Calculated properties

Crystal, Symmetry, System, Method, Computed band gap [eV]
tetragonal BaAg6Si2, P4/mmm, -, r2SCAN meta-GGA, 0.00
monoclinic Zn2Sb2S5, Pm, -, r2SCAN+rVV10, 0.88
cubic Sc4C3, I-43d, -, HSE06+D3, 0.87
orthorhombic BaZn2O3, Immm, -, DFT (PBEsol), 1.55
orthorhombic Y2ReC2, Pnma, -, r2SCAN+rVV10, 0.00
Cs2LiRhF6, P-3m1, -2% uniaxial strain along [11-20], DD-r2SCANH, 7.79
tetragonal Ca3LaSn12, P4/mmm, -, r2SCAN meta-GGA, 0.00
tetragonal ScAu4Zn3, P4/mmm, lattice fixed to that of TiAu4Zn3, r2SCAN+SOC, 0.00